Cs2SN2 (R-3m, #166) was studied in DFT-r2SCAN, where its cell volume V (hexagonal axes, 15 atoms) equals 436.1 Å³ and its volume per atom equals 29.08 Å³.